When SiPN (Pnma) is calculated with optB86b-vdW, the unit cell volume is 170.5 Å³ and the number of formula units Z is 4. We ran r2SCAN on ZrRh₂In₂ (P3̄m1) and found that its unit cell volume (Z = 1) is 97.40 Å³. We ran PBEsol on TiMoSi₄ (Cccm) and found that its unit cell volume (24 atoms) is 324.5 Å³. When L10 FePt (P4/mmm) is calculated with WC, the unit cell volume is 27.14 Å³, the number of atoms in the cell is 2 and the volume per atom is 13.57 Å³.